DFT results

According to r2SCAN meta-GGA, orthorhombic AgBiSCl2 [Cmcm] has a conventional cell volume (Z = 4) of 485.6 Å³. At the r²SCAN+U level, triclinic Cr2Ti6O15 [P-1] shows a conventional cell volume (Z = 2) of 476.6 Å³. At the MACE-MPA-0 (machine-learned potential) level, NiMnSb [I-4m2] (remark: not the ground state) shows a conventional cell volume (Z = 2) of 103.9 Å³. At the DFT (PBE) level, monoclinic Al2AsSb [Cm] shows a conventional cell volume of 214.0 Å³ and a number of atoms in the cell of 8.